Q: What does r2SCAN+rVV10 give for Mg₂ZnO₃ (#36)?
A: The density is 3.83 g/cm³, the energy above competing phases is 87 meV/atom and the cohesive energy is 4.79 eV/atom.

Q: What does r²SCAN give for Sc₇C₂Sb₃ (#65)?
A: The density is 5.00 g/cm³.